DFT results

We ran r2SCAN on Pt₃Cd₇ in R3 and found that its bulk modulus is 60 GPa. When Tb₂Ir₅P₂ in P4/mmm is calculated with r2SCAN, the bulk modulus is 203 GPa. We ran PBEsol on Mg₂LaCu in F4̄3m and found that its bulk modulus is 51 GPa. When MgHfO₃ in R3̄ is calculated with r2SCAN, the bulk modulus is 161 GPa.